According to r²SCAN+U, GeVCl4 [I212121] has a conventional cell volume (Z = 4) of 632.2 Å³ and a volume per atom of 26.34 Å³.

According to MACE-MPA-0 (machine-learned potential), Ni15CoMn4 [P4/mmm] has a conventional cell volume of 227.1 Å³ and a number of formula units Z of 1.

According to r²SCAN+rVV10, SnPo [R-3m] has a conventional cell volume (hexagonal axes) of 419.6 Å³ and a number of atoms in the cell of 12.

At the DFT (LDA) level, Sn4SiGe3 [Pmm2] shows a conventional cell volume of 222.4 Å³ and a number of atoms in the cell of 8.

According to PBE+D3(BJ), AlB5N6 [P-6m2] has a conventional cell volume (12 atoms) of 122.6 Å³ and a volume per atom of 10.22 Å³.

At the DFT-HSE06 level, MnRhO3 [R3] shows a conventional cell volume (hexagonal axes, 30 atoms) of 308.7 Å³.

At the DFT (LDA) level, Cd2Zn2SSeTe2 [Fmm2] shows a conventional cell volume of 856.5 Å³, a number of formula units Z of 4 and a volume per atom of 26.77 Å³.

At the DFT-r2SCAN level, Ga4PN3 [P-43m] shows a conventional cell volume (8 atoms) of 107.3 Å³ and a volume per atom of 13.41 Å³.

At the mBEEF level, AgPt [Pmmn] shows a conventional cell volume (4 atoms) of 63.36 Å³.

At the PET-OMAD-S (machine-learned potential) level, SnGeTe2 [P4/mmm] shows a conventional cell volume of 113.4 Å³ and a number of formula units Z of 1.

According to DFT-PBE, GeSiO4 [P21] has a conventional cell volume of 193.4 Å³ and a number of formula units Z of 2.

According to PET-OMat-S (machine-learned potential), Zn7S2Se2Te3 [R3m] has a conventional cell volume (hexagonal axes) of 1054 Å³ and a number of atoms in the cell of 42.